r2SCAN+rVV10 with HSE06 band edges predicts that Pm-3m MgAu(111) on I41/a SrWO4(001) (remark: this method failed a lab check: a barrier's change between two metals on one substrate) has an electron barrier of 0.95 eV and a hole barrier of 5.00 eV.